- AgIn(SO4)2 in C2/m: r2SCAN phonon entropy at 50 K 36 J/(mol K), phonon entropy at 100 K 92 J/(mol K), phonon entropy at 200 K 184 J/(mol K), phonon entropy at 298 K 256 J/(mol K), phonon entropy at 600 K 418 J/(mol K), phonon entropy at 1000 K 556 J/(mol K)
- monoclinic NaSbS2: r2SCAN phonon entropy at 50 K 18.8 J/(mol K), phonon entropy at 100 K 52.4 J/(mol K), phonon entropy at 200 K 105.6 J/(mol K), phonon entropy at 298 K 142.0 J/(mol K), phonon entropy at 600 K 209.2 J/(mol K), phonon entropy at 1000 K 259.6 J/(mol K)
- Co3MnSe4 in P-43m: r2SCAN phonon entropy at 50 K 32.8 J/(mol K), phonon entropy at 100 K 96.8 J/(mol K), phonon entropy at 200 K 203.2 J/(mol K), phonon entropy at 298 K 276.0 J/(mol K), phonon entropy at 600 K 411.2 J/(mol K), phonon entropy at 1000 K 512.0 J/(mol K)
- ordered Ga0.5Al0.5N in Pmc21: r2SCAN phonon entropy at 50 K 0.6 J/(mol K), phonon entropy at 100 K 4.2 J/(mol K), phonon entropy at 200 K 14.8 J/(mol K), phonon entropy at 298 K 25.8 J/(mol K), phonon entropy at 600 K 53.0 J/(mol K), phonon entropy at 1000 K 76.6 J/(mol K)
- RuSi in C2/m: r2SCAN phonon entropy at 50 K 2.0 J/(mol K), phonon entropy at 100 K 10.8 J/(mol K), phonon entropy at 200 K 31.8 J/(mol K), phonon entropy at 298 K 48.4 J/(mol K), phonon entropy at 600 K 81.0 J/(mol K), phonon entropy at 1000 K 106.0 J/(mol K)
- BaSrGeO4 in P212121: r2SCAN phonon entropy at 50 K 18.2 J/(mol K), phonon entropy at 100 K 59.5 J/(mol K), phonon entropy at 200 K 130.2 J/(mol K), phonon entropy at 298 K 182.7 J/(mol K), phonon entropy at 600 K 290.5 J/(mol K), phonon entropy at 1000 K 376.6 J/(mol K)
- KMgIrCl6 in P-31c: r²SCAN+rVV10 phonon entropy at 50 K 40.5 J/(mol K), phonon entropy at 100 K 105.3 J/(mol K), phonon entropy at 200 K 217.8 J/(mol K), phonon entropy at 298 K 297.0 J/(mol K), phonon entropy at 600 K 446.4 J/(mol K), phonon entropy at 1000 K 559.8 J/(mol K)
- Ti8ON7 in Fm-3m: r2SCAN phonon entropy at 50 K 3 J/(mol K), phonon entropy at 100 K 34 J/(mol K), phonon entropy at 200 K 139 J/(mol K), phonon entropy at 298 K 243 J/(mol K), phonon entropy at 600 K 478 J/(mol K), phonon entropy at 1000 K 672 J/(mol K)
- Sc2Se3 in C2/m: r2SCAN phonon entropy at 50 K 15.5 J/(mol K), phonon entropy at 100 K 55.5 J/(mol K), phonon entropy at 200 K 122.5 J/(mol K), phonon entropy at 298 K 168.0 J/(mol K), phonon entropy at 600 K 252.5 J/(mol K), phonon entropy at 1000 K 316.0 J/(mol K)
- Na3NpO4(OH)2·2H2O in P21/c: r2SCAN phonon entropy at 50 K 31 J/(mol K), phonon entropy at 100 K 97 J/(mol K), phonon entropy at 200 K 225 J/(mol K), phonon entropy at 298 K 326 J/(mol K), phonon entropy at 600 K 545 J/(mol K), phonon entropy at 1000 K 734 J/(mol K)
- Ba3Tm4O9 in R32: r2SCAN phonon entropy at 50 K 58 J/(mol K), phonon entropy at 100 K 157 J/(mol K), phonon entropy at 200 K 328 J/(mol K), phonon entropy at 298 K 456 J/(mol K), phonon entropy at 600 K 710 J/(mol K), phonon entropy at 1000 K 909 J/(mol K)
- CaZnOSe in P63mc: r2SCAN phonon entropy at 50 K 11.6 J/(mol K), phonon entropy at 100 K 37.6 J/(mol K), phonon entropy at 200 K 84.0 J/(mol K), phonon entropy at 298 K 118.0 J/(mol K), phonon entropy at 600 K 183.2 J/(mol K), phonon entropy at 1000 K 233.2 J/(mol K)